When Mg2GeSe4 (space group Fd-3m) is calculated with r²SCAN, the unit-cell volume (Z = 8) is 1288 Å³ and the volume per atom is 23.00 Å³. When HfLi2N2 (space group P-3m1) is calculated with GGA-PBE, the volume of the unit cell (5 atoms) is 50.30 Å³ and the volume per atom is 10.06 Å³.